When LaFe2Al9 (P6/mmm) is calculated with r2SCAN, the aluminum 3p occupation number per atom is 2.1 and the Al 3p-band center vs. E_F (occupied states) is -3.51 eV.
We ran r2SCAN on GaAuHf (#216) and found that its hafnium 5d occupation number per atom is 3.0, its mean energy of the filled hafnium 5d states measured from the valence band edge is -2.40 eV, its gold 5d occupation number per atom is 9.3, its mean energy of the filled gold 5d states measured from the valence band edge is -5.75 eV, its gallium 4s occupation number per atom is 1.2 and its mean energy of the filled gallium 4s states measured from the valence band edge is -6.39 eV.
When Sn5In4Mg (#123) is calculated with r2SCAN, the indium 5s occupation number per atom is 1.4, the In 5s-band center vs. E_F (occupied states) is -4.53 eV, the indium 5p occupation number per atom is 1.7, the In 5p-band center vs. E_F (occupied states) is -4.00 eV, the tin 5s occupation number per atom is 1.6 and the Sn 5s-band center vs. E_F (occupied states) is -6.62 eV.
We ran r2SCAN on ZnMg2BaGe (#107) and found that its barium 5p occupation number per atom is 6.0, its Ba 5p-band center vs. E_F (occupied states) is -13.61 eV, its zinc 3d occupation number per atom is 10, its Zn 3d-band center vs. E_F (occupied states) is -7.26 eV, its germanium 4s occupation number per atom is 1.8 and its Ge 4s-band center vs. E_F (occupied states) is -8.13 eV.
We ran r2SCAN on TiBi2CaO6 (#146) and found that its bismuth 6s occupation number per atom is 1.7, its mean energy of the filled bismuth 6s states measured from the valence band edge is -8.28 eV, its bismuth 6p occupation number per atom is 1.4, its mean energy of the filled bismuth 6p states measured from the valence band edge is -3.55 eV, its titanium 3d occupation number per atom is 2.0 and its mean energy of the filled titanium 3d states measured from the valence band edge is -3.06 eV.
When Mo2V4C3As3 (#15) is calculated with r2SCAN, the vanadium 3d occupation number per atom is 3.9, the V 3d-band center vs. E_F (occupied states) is -2.98 eV, the molybdenum 4d occupation number per atom is 5.2, the Mo 4d-band center vs. E_F (occupied states) is -3.90 eV, the carbon 2p occupation number per atom is 3.3 and the C 2p-band center vs. E_F (occupied states) is -4.96 eV.
When Sc5Pt4Sn (P4/mmm) is calculated with r2SCAN, the scandium 3d occupation number per atom is 1.8, the Sc 3d-band center vs. E_F (occupied states) is -2.88 eV, the platinum 5d occupation number per atom is 9.0, the Pt 5d-band center vs. E_F (occupied states) is -3.88 eV, the tin 5s occupation number per atom is 1.5 and the Sn 5s-band center vs. E_F (occupied states) is -7.76 eV.
We ran r2SCAN+U on Co4Cu3CaO12 (#204) and found that its copper 3d occupation number per atom is 9.0, its Cu 3d-band center vs. E_F (occupied states) is -2.96 eV, its cobalt 3d occupation number per atom is 7.1, its Co 3d-band center vs. E_F (occupied states) is -2.84 eV, its oxygen 2p occupation number per atom is 5.0 and its O 2p-band center vs. E_F (occupied states) is -3.49 eV.
We ran r2SCAN on GaRu3Sc4 (#166) and found that its scandium 3d occupation number per atom is 1.8, its Sc 3d-band center vs. E_F (occupied states) is -2.02 eV, its ruthenium 4d occupation number per atom is 7.5, its Ru 4d-band center vs. E_F (occupied states) is -2.02 eV, its gallium 4s occupation number per atom is 1.2 and its Ga 4s-band center vs. E_F (occupied states) is -6.86 eV.
We ran r2SCAN on Ga4Pd3La (#123) and found that its gallium 4s occupation number per atom is 1.1, its Ga 4s-band center vs. E_F (occupied states) is -6.54 eV, its gallium 4p occupation number per atom is 2.0 and its Ga 4p-band center vs. E_F (occupied states) is -3.28 eV.
When Ga2InMg3Gd3 (#189) is calculated with r2SCAN, the indium 5p occupation number per atom is 3.3, the In 5p-band center vs. E_F (occupied states) is -2.21 eV, the gallium 4s occupation number per atom is 1.3, the Ga 4s-band center vs. E_F (occupied states) is -6.25 eV, the gallium 4p occupation number per atom is 2.9 and the Ga 4p-band center vs. E_F (occupied states) is -1.66 eV.
We ran r2SCAN+rVV10 on C17H13ClN4O (#2) and found that its carbon 2p occupation number per atom is 2.7, its mean energy of the filled carbon 2p states measured from the valence band edge is -5.41 eV, its hydrogen 1s occupation number per atom is 0.6, its mean energy of the filled hydrogen 1s states measured from the valence band edge is -6.62 eV, its oxygen 2p occupation number per atom is 5.0 and its mean energy of the filled oxygen 2p states measured from the valence band edge is -4.49 eV.
When Pd6VSb (#123) is calculated with r2SCAN, the vanadium 3d occupation number per atom is 3.6, the V 3d-band center vs. E_F (occupied states) is -1.90 eV, the palladium 4d occupation number per atom is 9.3, the Pd 4d-band center vs. E_F (occupied states) is -3.08 eV, the antimony 5s occupation number per atom is 1.6 and the Sb 5s-band center vs. E_F (occupied states) is -9.98 eV.
When CaYCuSeS2 (Cmcm) is calculated with r2SCAN, the yttrium 4d occupation number per atom is 1.9, the copper 3d occupation number per atom is 9.7, the mean energy of the filled copper 3d states measured from the valence band edge is -2.01 eV, the selenium 4p occupation number per atom is 5.0, the mean energy of the filled selenium 4p states measured from the valence band edge is -2.99 eV and the sulfur 3p occupation number per atom is 5.0.
We ran r2SCAN on PtBiAgS3 (#19) and found that its silver 4d occupation number per atom is 9.8, its mean energy of the filled silver 4d states measured from the valence band edge is -3.59 eV, its bismuth 6s occupation number per atom is 1.9, its mean energy of the filled bismuth 6s states measured from the valence band edge is -10.69 eV, its bismuth 6p occupation number per atom is 2.3 and its platinum 5d occupation number per atom is 8.6.
When Ga3IrSc2 (#69) is calculated with r2SCAN, the scandium 3d occupation number per atom is 1.8, the Sc 3d-band center vs. E_F (occupied states) is -2.34 eV, the iridium 5d occupation number per atom is 8.1, the Ir 5d-band center vs. E_F (occupied states) is -2.76 eV, the gallium 4s occupation number per atom is 1.1 and the Ga 4s-band center vs. E_F (occupied states) is -7.14 eV.